Crystal	Symmetry	Theory	Sizes of spin moments without 4f moments (with spin-orbit coupling, Os) [μB]
K3DyOs2O9	P-3m1	r2SCAN	0.31